Computed values

r2SCAN+U run on Sr₄Mg₄Co₃SnP₈O₃₂ [No. 1] finished: theoretical band gap = 2.42 eV
hybrid DFT (HSE06) run on (100) RhCs₂F₄Cl₂ surface [No. 139], 6.9 Å thick layer finished: theoretical band gap = 2.29 eV
hybrid DFT (HSE06) run on BaRuAs₂O₈ [No. 147] finished: theoretical band gap = 1.93 eV
sX-LDA run on aluminum indium selenide AlIn₂Se₃ [No. 1], +3.6% [010] uniaxial strain, lateral dimensions fixed finished: theoretical band gap = 1.14 eV
hybrid DFT (HSE06) run on cesium hafnium sulfide Cs₂HfS₃ [No. 63] finished: theoretical band gap = 2.98 eV
DD-r2SCANH with spin-orbit coupling run on lutetium hafnium oxide Lu₂Hf₂O₇ [No. 12] finished: theoretical band gap = 7.06 eV
PBEsol+D3(BJ) run on Bi₂SO₆ [No. 64] finished: theoretical band gap = 1.16 eV
hybrid DFT (HSE06) run on Mg2Al4ZrSiN8 [Pm] finished: theoretical band gap = 3.05 eV
DFT (r2SCAN) run on lead mercury neptunium oxide Pb₂HgNpO₈ [No. 65] finished: theoretical band gap = 0.90 eV
r2SCAN+U run on rubidium thallium vanadium fluoride RbTl₂VF₆ [No. 14] finished: theoretical band gap = 1.80 eV
GW (G0W0 from PBE) run on C5H4Br2OS2 [C2/c], at 2 GPa finished: theoretical band gap = 3.91 eV
hybrid DFT (HSE06) run on scandium telluride Sc₂Te₃ [No. 71], (010) surface plane, 8.7 Å thick layer finished: theoretical band gap = 1.41 eV
HSE06+D3(BJ) run on 1T-SnSe₂, +4.5% [11-20] uniaxial strain, lateral dimensions fixed finished: theoretical band gap = 0.93 eV; vs observed: SnSe2 (P-3m1): band gap 1.03 eV (n-type)
DFT (r2SCAN) run on Ti-Mn-Al compound Ti₂Mn₃Al [No. 194] finished: theoretical band gap = 0.00 eV
PBEsol+D3(BJ) run on C14H4S12 [P-1] finished: theoretical band gap = 1.03 eV
TASK run on potassium sodium lanthanum iodide KNa₂LaI₆ [No. 146], biaxially strained by +1.5% in the (0001) plane, cell otherwise fixed finished: theoretical band gap = 4.02 eV
r2SCAN+rVV10 run on bismuth iridium oxide BiIr₂O₆ [No. 162] finished: theoretical band gap = 0.23 eV
hybrid DFT (HSE06) run on ZnMg₂BN₃ [No. 194], -1.5% equibiaxial strain in (0001) finished: theoretical band gap = 2.17 eV
BEEF-vdW run on Ni7GaAs2 [I4/mmm], (100) surface, 5.4 Å film finished: theoretical band gap = 0.00 eV
DFT (LDA) run on LaBiO2Se [P21/m], +3% uniaxial strain along [001], other dimensions held finished: theoretical band gap = 1.99 eV
vdW-DF3-opt2 run on Ag-Ga compound Ag₃Ga₂ [No. 12] finished: theoretical band gap = 0.00 eV
hybrid DFT (HSE06) run on niobium iridium germanide NbIrGe [No. 111] finished: theoretical band gap = 0.00 eV
HISS run on Co [Fm-3m], -3% uniaxial strain along [001], other dimensions held finished: theoretical band gap = 0.00 eV; vs observed: unstrained Co (A1, Fm-3m): band gap 0 eV (metallic, no gap)
hybrid DFT (HSE06) run on Pa₂C₂S [No. 15] finished: theoretical band gap = 0.00 eV
hybrid DFT (HSE06) run on BaCdF4 [Cmc21] finished: theoretical band gap = 5.97 eV
hybrid DFT (HSE06) run on strontium iridium oxide SrIrO₄ [No. 60] finished: theoretical band gap = 2.02 eV
hybrid DFT (HSE06) run on Th₂PON [No. 156] finished: theoretical band gap = 1.99 eV
HISS run on α-MoB₂ [No. 191], uniaxial [1-100] strain of +1% finished: theoretical band gap = 0.00 eV; vs observed: unstrained MoB2 (hexagonal, P6/mmm): band gap 0 eV (metallic, no gap)
WC run on scandium aluminum nitride ScAl₃N₄ [No. 156], biaxially strained by -3% in the (0001) plane, cell otherwise fixed finished: theoretical band gap = 2.84 eV
hybrid DFT (HSE06) run on NiCuP₂O₇ [No. 5] finished: theoretical band gap = 3.50 eV
B3LYP run on Gd2O3 [Ia-3], on the r2SCAN structure finished: theoretical band gap = 5.52 eV; vs observed: band gap 5.2 eV
hybrid DFT (HSE06) run on InGa7As8 [F-43m] finished: theoretical band gap = 1.06 eV